Computed values

According to r2SCAN meta-GGA, Lu₃CO₂ (C2/c) has a logarithmic mean energy of the phonons that couple in r2SCAN of 30.4 meV, a London penetration depth without defects in r2SCAN of 46 nm, a coherence length without defects in r2SCAN of 8595 nm and a product of λ and the phonons' mean square energy in r2SCAN of 540 meV².